{"formula": "triclinic Sr₃Co₂RuO₉", "sg": "P1", "xc": "r2SCAN+U", "conventional cell volume [Å³]": 179.2, "number of atoms in the cell": 15, "volume per atom [Å³]": 11.95}